Computed values

## TbPdIn (space group #189)
r2SCAN results
remark: metallic, and in good metals electrons carry most of the heat
ratio of bulk modulus to shear modulus: 3.32
longitudinal sound velocity: 3.72 km/s
transverse speed of sound: 1.73 km/s
mean sound speed: 1.95 km/s
characteristic Debye temperature Θ: 207 K
minimal lattice thermal conductivity (k_min): 0.51 W/(m·K)

## K3NaPa2Te6 (space group #12)
r²SCAN+rVV10 results
EFG V_zz (Na): 0.148 ×10²¹ V/m²
Na-site field-gradient asymmetry parameter: 0.31
Na quadrupolar coupling constant C_Q (absolute value): 0.373 MHz
highest ν_NQR(Na): 0.190 MHz